geikielite (MgTiO3) (space group R-3), holes | HSE06 with spin–orbit coupling | maximum PF/τ at 300 K 33 ×10¹⁰ W/(m K² s) | maximum PF/τ at 600 K 43 ×10¹⁰ W/(m K² s) | maximum PF/τ at 900 K 43 ×10¹⁰ W/(m K² s)
Bi₂Mg₄O₉ (space group P3̄c1), conduction electrons | HSE06 with spin–orbit coupling | maximum PF/τ at 300 K 2.4 ×10¹⁰ W/(m K² s) | maximum PF/τ at 600 K 6.7 ×10¹⁰ W/(m K² s) | maximum PF/τ at 900 K 12 ×10¹⁰ W/(m K² s)
NbPtGa (space group F4̄3m), hole-type charge carriers | r2SCAN with spin–orbit coupling (remark: The undoped crystal's own electrons and holes change the coefficient by 10 μV/K or more up to 10¹⁸ per cm³ at 600 K and up to 10¹⁹ at 900 K, and the second set's often at heavier doping and lower temperature too. Those values hang on the gap, and on giving electrons and holes the same relaxation time. HSE06 gives these bands a gap of 0.92 eV) | maximum PF/τ at 300 K 27 ×10¹⁰ W/(m K² s) | maximum PF/τ at 600 K 70 ×10¹⁰ W/(m K² s) | maximum PF/τ at 900 K 110 ×10¹⁰ W/(m K² s)
ordered SnSe₀.₂S₀.₈ (space group C2/m), hole-type charge carriers | r2SCAN with spin–orbit coupling (remark: The undoped crystal's own electrons and holes change the coefficient by 10 μV/K or more up to 10¹⁹ per cm³ at 300 K, up to 10²⁰ at 600 K and up to 10²⁰ at 900 K, and the second set's often at heavier doping and lower temperature too. Those values, of which some even have their sign reversed, hang on the gap, and on giving electrons and holes the same relaxation time. r2SCAN usually makes a gap too narrow. HSE06 gives these bands a gap of 0.13 eV) | (PF/τ)_max (600 K, abs(S) ≥ 100 μV/K) 36 ×10¹⁰ W/(m K² s) | (PF/τ)_max (900 K, abs(S) ≥ 100 μV/K) 84 ×10¹⁰ W/(m K² s)
AgCuCdSiTe₄ (space group I4̄), conduction electrons | r2SCAN with spin–orbit coupling (remark: The undoped crystal's own electrons and holes change the coefficient by 10 μV/K or more up to 10¹⁸ per cm³ at 900 K, and the second set's often at heavier doping and lower temperature too. Those values hang on the gap, and on giving electrons and holes the same relaxation time. r2SCAN usually makes a gap too narrow. HSE06 gives these bands a gap of 0.96 eV) | (PF/τ)_max (300 K, abs(S) ≥ 100 μV/K) 4.3 ×10¹⁰ W/(m K² s)
ordered Cd₀.₂₅Zn₀.₇₅Se (space group P4̄3m), hole-type charge carriers | r2SCAN with spin–orbit coupling | (PF/τ)_max (600 K, abs(S) ≥ 100 μV/K) 26 ×10¹⁰ W/(m K² s)
Sr₅Bi₂O₂ (space group P4/mmm), hole-type charge carriers | r2SCAN with spin–orbit coupling (remark: The undoped crystal's own electrons and holes change the coefficient by 10 μV/K or more up to 10¹⁸ per cm³ at 600 K and up to 10¹⁹ at 900 K, and the second set's often at heavier doping and lower temperature too. Those values hang on the gap, and on giving electrons and holes the same relaxation time. r2SCAN usually makes a gap too narrow. HSE06 gives these bands a gap of 0.63 eV) | maximum PF/τ at 300 K 3.2 ×10¹⁰ W/(m K² s) | maximum PF/τ at 600 K 10 ×10¹⁰ W/(m K² s) | maximum PF/τ at 900 K 18 ×10¹⁰ W/(m K² s)
BaAg₂GeSe₄ (space group I222), conduction electrons | HSE06 with spin–orbit coupling | (PF/τ)_max (300 K, abs(S) ≥ 100 μV/K) 4.3 ×10¹⁰ W/(m K² s) | (PF/τ)_max (600 K, abs(S) ≥ 100 μV/K) 12 ×10¹⁰ W/(m K² s) | (PF/τ)_max (900 K, abs(S) ≥ 100 μV/K) 23 ×10¹⁰ W/(m K² s)
ordered Mg₀.₈Cd₀.₂Se (space group P3m1), conduction electrons | r2SCAN with spin–orbit coupling | maximum PF/τ at 300 K 1.6 ×10¹⁰ W/(m K² s) | maximum PF/τ at 600 K 3.2 ×10¹⁰ W/(m K² s) | maximum PF/τ at 900 K 4.5 ×10¹⁰ W/(m K² s)
C₂H₁₈N₈O₈P₂ (space group P1̄), conduction electrons | HSE06 with spin–orbit coupling | maximum PF/τ at 300 K 4.0 ×10¹⁰ W/(m K² s) | maximum PF/τ at 600 K 10 ×10¹⁰ W/(m K² s) | maximum PF/τ at 900 K 14 ×10¹⁰ W/(m K² s)
wurtzite-derived beryllium silicon nitride, hole-type charge carriers | r2SCAN with spin–orbit coupling | maximum PF/τ at 300 K 17 ×10¹⁰ W/(m K² s) | maximum PF/τ at 600 K 45 ×10¹⁰ W/(m K² s) | maximum PF/τ at 900 K 68 ×10¹⁰ W/(m K² s)
P-copper(I) tetrathiomolybdate, hole-type charge carriers | HSE06 with spin–orbit coupling | (PF/τ)_max (300 K, abs(S) ≥ 100 μV/K) 16 ×10¹⁰ W/(m K² s)
Ag₂In₂SiSe₆ (space group Cc), conduction electrons | HSE06 with spin–orbit coupling | maximum PF/τ at 300 K 1.7 ×10¹⁰ W/(m K² s) | maximum PF/τ at 600 K 4.5 ×10¹⁰ W/(m K² s) | maximum PF/τ at 900 K 8.0 ×10¹⁰ W/(m K² s)
BaAgSeF (space group P4/nmm), hole-type charge carriers | HSE06 with spin–orbit coupling | (PF/τ)_max (300 K, abs(S) ≥ 100 μV/K) 5.5 ×10¹⁰ W/(m K² s)
2H-tungsten disulfide (space group P6₃/mmc), conduction electrons | HSE06 with spin–orbit coupling | maximum PF/τ at 300 K 30 ×10¹⁰ W/(m K² s) | maximum PF/τ at 600 K 75 ×10¹⁰ W/(m K² s) | maximum PF/τ at 900 K 110 ×10¹⁰ W/(m K² s)
AuAsSe (space group Pca21), electrons | HSE06 with spin–orbit coupling | (PF/τ)_max (600 K, abs(S) ≥ 100 μV/K) 14 ×10¹⁰ W/(m K² s)
LiScS2 (space group R-3m), electrons | r2SCAN with spin–orbit coupling | maximum PF/τ at 300 K 14 ×10¹⁰ W/(m K² s) | maximum PF/τ at 600 K 38 ×10¹⁰ W/(m K² s) | maximum PF/τ at 900 K 67 ×10¹⁰ W/(m K² s)
CaBiSbO₆ (space group P3̄1c), hole-type charge carriers | r2SCAN with spin–orbit coupling (remark: The holes are so heavy that they may hop rather than move in bands, which the calculation assumes) | maximum PF/τ at 300 K 13 ×10¹⁰ W/(m K² s) | maximum PF/τ at 600 K 18 ×10¹⁰ W/(m K² s)
GaNbO4 (space group C2/m), electrons | r2SCAN with spin–orbit coupling | maximum PF/τ at 300 K 14 ×10¹⁰ W/(m K² s) | maximum PF/τ at 600 K 33 ×10¹⁰ W/(m K² s) | maximum PF/τ at 900 K 45 ×10¹⁰ W/(m K² s)
gallium vanadate (GaVO₄) (space group I4̄), conduction electrons | HSE06 with spin–orbit coupling | maximum PF/τ at 300 K 5.2 ×10¹⁰ W/(m K² s) | maximum PF/τ at 600 K 12 ×10¹⁰ W/(m K² s) | maximum PF/τ at 900 K 17 ×10¹⁰ W/(m K² s)
1T-ZrSe2 (space group P-3m1), electrons | HSE06 with spin–orbit coupling | maximum PF/τ at 300 K 21 ×10¹⁰ W/(m K² s) | maximum PF/τ at 600 K 64 ×10¹⁰ W/(m K² s) | maximum PF/τ at 900 K 110 ×10¹⁰ W/(m K² s)
BaSrLaBiO₆ (space group P1̄), conduction electrons | r2SCAN with spin–orbit coupling | maximum PF/τ at 300 K 7.4 ×10¹⁰ W/(m K² s) | maximum PF/τ at 600 K 22 ×10¹⁰ W/(m K² s) | maximum PF/τ at 900 K 36 ×10¹⁰ W/(m K² s)
Bi3AsTe6 (space group R3m), electrons | r2SCAN with spin–orbit coupling (remark: The undoped crystal's own electrons and holes change the coefficient by 10 μV/K or more up to 10¹⁹ per cm³ at 300 K, up to 10¹⁹ at 600 K and up to 10²⁰ at 900 K, and the second set's often at heavier doping and lower temperature too. Those values, of which some even have their sign reversed, hang on the gap, and on giving electrons and holes the same relaxation time. r2SCAN usually makes a gap too narrow. HSE06 gives these bands a gap of 0.07 eV) | maximum PF/τ at 300 K 4.7 ×10¹⁰ W/(m K² s)
CsTa(PO4)2 (space group C2/m), holes | HSE06 with spin–orbit coupling (remark: The holes are so heavy that they may hop rather than move in bands, which the calculation assumes) | maximum PF/τ at 300 K 7.4 ×10¹⁰ W/(m K² s) | maximum PF/τ at 600 K 9.6 ×10¹⁰ W/(m K² s) | maximum PF/τ at 900 K 10 ×10¹⁰ W/(m K² s)
cobalt antimony sulfide (CoSbS) (space group Pbca), conduction electrons | r2SCAN with spin–orbit coupling (remark: The undoped crystal's own electrons and holes change the coefficient by 10 μV/K or more up to 10¹⁸ per cm³ at 600 K and up to 10²⁰ at 900 K, and the second set's often at heavier doping and lower temperature too. Those values hang on the gap, and on giving electrons and holes the same relaxation time. r2SCAN usually makes a gap too narrow. HSE06 gives these bands a gap of 1.32 eV) | maximum PF/τ at 300 K 15 ×10¹⁰ W/(m K² s) | maximum PF/τ at 600 K 40 ×10¹⁰ W/(m K² s) | maximum PF/τ at 900 K 56 ×10¹⁰ W/(m K² s)
SrAg2SnSe2S2 (space group C2), electrons | HSE06 with spin–orbit coupling | (PF/τ)_max (900 K, abs(S) ≥ 100 μV/K) 11 ×10¹⁰ W/(m K² s)
AgPtF₅ (space group C2/c), hole-type charge carriers | HSE06 with spin–orbit coupling (remark: The holes are so heavy that they may hop rather than move in bands, which the calculation assumes) | maximum PF/τ at 300 K 6.4 ×10¹⁰ W/(m K² s) | maximum PF/τ at 600 K 5.6 ×10¹⁰ W/(m K² s) | maximum PF/τ at 900 K 4.9 ×10¹⁰ W/(m K² s)
tetragonal lanthanum oxychloride, hole-type charge carriers | HSE06 with spin–orbit coupling | maximum PF/τ at 300 K 24 ×10¹⁰ W/(m K² s) | maximum PF/τ at 600 K 46 ×10¹⁰ W/(m K² s) | maximum PF/τ at 900 K 58 ×10¹⁰ W/(m K² s)
CsSb₂F₇ (space group C2/c), conduction electrons | r2SCAN with spin–orbit coupling | maximum PF/τ at 300 K 5.5 ×10¹⁰ W/(m K² s) | maximum PF/τ at 600 K 11 ×10¹⁰ W/(m K² s) | maximum PF/τ at 900 K 15 ×10¹⁰ W/(m K² s)
ordered Hg₀.₅Zn₀.₅Te (space group I4̄2d), conduction electrons | HSE06 with spin–orbit coupling | maximum PF/τ at 300 K 0.97 ×10¹⁰ W/(m K² s) | maximum PF/τ at 600 K 2.6 ×10¹⁰ W/(m K² s) | maximum PF/τ at 900 K 5.1 ×10¹⁰ W/(m K² s)
magnesium zirconate (MgZrO₃) (space group R3̄), conduction electrons | HSE06 with spin–orbit coupling | maximum PF/τ at 300 K 32 ×10¹⁰ W/(m K² s) | maximum PF/τ at 600 K 38 ×10¹⁰ W/(m K² s) | maximum PF/τ at 900 K 40 ×10¹⁰ W/(m K² s)
BiAlO3 (space group R3m), holes | r2SCAN with spin–orbit coupling | (PF/τ)_max (300 K, abs(S) ≥ 100 μV/K) 5.0 ×10¹⁰ W/(m K² s)